First-principles data

With r2SCAN+rVV10, we obtain for RbMn$_2$AsS [Cmcm, no. 63] a volume of the unit cell (20 atoms) of 470.4 Å³.
With r2SCAN, we obtain for TiGe [Cmcm, no. 63] a unit cell volume (Z = 4) of 127.8 Å³ and a volume per atom of 15.98 Å³.
With HISS, we obtain for Ni$_3$Sb$_2$ [Ibam, no. 72] a cell volume of 304.8 Å³, a number of formula units Z of 4 and a volume per atom of 15.24 Å³.
With r2SCAN, we obtain for LaMn$_2$Si$_2$ [I4/mmm, no. 139] a cell volume (10 atoms) of 184.9 Å³ and a volume per atom of 18.49 Å³.
With r2SCAN, we obtain for LaIrSi-type BaPtAs a cell volume (Z = 4) of 309.4 Å³.
Calculations on Zr$_3$Sb$_4$ [I4/mmm, no. 139] with PBEsol yield a unit cell volume (14 atoms) of 316.2 Å³.
With PBE, we obtain for Pu$_2$RuHg [P4/mmm, no. 123] a volume of the unit cell (8 atoms) of 180.5 Å³.
With PBEsol, we obtain for TaNbPt [P4/nmm, no. 129] a unit-cell volume of 100.8 Å³ and a number of formula units Z of 2.
Calculations on Ta$_3$CuAl$_2$ [P2/m, no. 10] with PBEsol yield a volume of the unit cell of 94.47 Å³, a number of atoms in the cell of 6 and a volume per atom of 15.74 Å³.
With r2SCAN+rVV10, we obtain for Ag2HgSe2 [P21/c] a unit cell volume of 224.7 Å³ and a number of atoms in the cell of 10.
With r2SCAN, we obtain for AlNb4Mo5 [P4/mmm] a unit cell volume of 164.8 Å³, a number of atoms in the cell of 10 and a volume per atom of 16.48 Å³.
With PBEsol, we obtain for TaVSe5 [I4mm] a unit cell volume of 506.6 Å³ and a number of atoms in the cell of 14.
Calculations on Ca$_2$Ti$_2$SnSiO$_{10}$ [C2, no. 5] with MACE-MPA-0 (machine-learned potential) yield a volume of the unit cell of 410.8 Å³, a number of atoms in the cell of 32 and a volume per atom of 12.84 Å³.
Calculations on K2Mg2SbAs [Imma] with SevenNet-l3i5 (machine-learned potential) yield a conventional cell volume of 731.1 Å³, a number of atoms in the cell of 24 and a volume per atom of 30.46 Å³.
With r2SCAN, we obtain for NiPdGe$_2$ [Pmn2$_1$, no. 31] a cell volume V of 118.4 Å³ and a number of formula units Z of 2.
Calculations on W$_4$O$_7$ [Fd$\bar{3}$m, no. 227] with r2SCAN+U yield a volume of the conventional unit cell (88 atoms) of 970.6 Å³ and a volume per atom of 11.03 Å³.